First-principles data

compound  space group  theory  result
sodium aluminum phosphide Na3AlP2  Ibam  DFT (r2SCAN)  CBM shift per unit temperature at 300 K excluding lattice expansion -0.18 meV/K; zero-point shift ΔE_CBM excluding lattice expansion -63 meV; CBM renormalization at 300 K without thermal expansion -99 meV
calcium indium phosphide CaIn2P2  P6_3/mmc  DFT (r2SCAN)  VBM shift per unit temperature at 300 K excluding lattice expansion -0.03 meV/K; zero-point shift ΔE_VBM without lattice expansion 12 meV; fixed-lattice ΔE_VBM(300 K) 4 meV